Calculations on LaPdCu2Ga2 in Cmmm with r2SCAN yield an energy above hull of 81 meV/atom, a cohesive energy of 4.07 eV/atom, a states at Fermi level of 0.53 per eV per atom, an unenhanced Sommerfeld coefficient of 7.56 mJ/(mol K²) and a density of 8.20 g/cm³.
With r2SCAN, we obtain for BaCu3Si in P4/nmm an energy above hull of 97 meV/atom, a cohesive energy of 3.82 eV/atom, a states at Fermi level of 0.43 per eV per atom, an unenhanced Sommerfeld coefficient of 5.10 mJ/(mol K²) and a density of 6.22 g/cm³.
Calculations on Sc₂Mn₃Si in C2 with r2SCAN yield an energy above hull of 47 meV/atom, a cohesive energy of 4.10 eV/atom, a states at Fermi level of 0.77 per eV per atom, an unenhanced Sommerfeld coefficient of 10.92 mJ/(mol K²) and a density of 4.76 g/cm³.
With r2SCAN, we obtain for La₂ScPd₃Ge₄ in P-4m2 an energy above hull of 55 meV/atom, a cohesive energy of 4.88 eV/atom, a states at Fermi level of 0.39 per eV per atom, an unenhanced Sommerfeld coefficient of 9.2 mJ/(mol K²) and a density of 7.58 g/cm³.
With r2SCAN, we obtain for Y5Co2Al in I4/mcm an energy above hull of 46 meV/atom, a cohesive energy of 4.36 eV/atom, a states at Fermi level of 0.62 per eV per atom, an unenhanced Sommerfeld coefficient of 11.68 mJ/(mol K²) and a density of 4.96 g/cm³.
Calculations on Fe₁₂NiGe₃ in Pm-3m with r2SCAN yield an energy above hull of 71 meV/atom, a cohesive energy of 4.53 eV/atom, a states at Fermi level of 0.65 per eV per atom, an unenhanced Sommerfeld coefficient of 24.3 mJ/(mol K²) and a density of 8.20 g/cm³.
Calculations on ZrCoAl₃ in Pnma with r2SCAN yield an energy above hull of 96 meV/atom, a cohesive energy of 4.72 eV/atom, a states at Fermi level of 0.59 per eV per atom, an unenhanced Sommerfeld coefficient of 7.00 mJ/(mol K²) and a density of 4.84 g/cm³.
Calculations on CsNiS in C2/m with r2SCAN+rVV10 yield an energy above hull of 46 meV/atom, a cohesive energy of 3.76 eV/atom, a states at Fermi level of 0.29 per eV per atom, an unenhanced Sommerfeld coefficient of 2.04 mJ/(mol K²) and a density of 4.76 g/cm³.
Calculations on Zn₆Ga₅ in C2/m with r2SCAN yield an energy above hull of 101 meV/atom, a cohesive energy of 1.99 eV/atom, a states at Fermi level of 0.28 per eV per atom, an unenhanced Sommerfeld coefficient of 7.4 mJ/(mol K²) and a density of 6.75 g/cm³.
Calculations on Ti₆Ir₅Cu in Cmmm with r2SCAN yield an energy above hull of 22 meV/atom, a cohesive energy of 6.45 eV/atom, a states at Fermi level of 0.78 per eV per atom, an unenhanced Sommerfeld coefficient of 22.1 mJ/(mol K²), a density of 12.32 g/cm³ and a formation energy with spin-orbit coupling of -0.807 eV/atom.
Calculations on La₂Ir₂Si₂C in C2/m with r2SCAN yield an energy above hull of 80 meV/atom, a cohesive energy of 6.45 eV/atom, a states at Fermi level of 0.54 per eV per atom, an unenhanced Sommerfeld coefficient of 8.89 mJ/(mol K²), a density of 9.05 g/cm³ and a formation energy with spin-orbit coupling of -0.862 eV/atom.
With r2SCAN, we obtain for PbLaO in P4/nmm an energy above hull of 0.0 meV/atom, a cohesive energy of 5.54 eV/atom, a states at Fermi level of 0.21 per eV per atom, an unenhanced Sommerfeld coefficient of 1.50 mJ/(mol K²), a density of 8.26 g/cm³ and a formation energy with spin-orbit coupling of -2.367 eV/atom.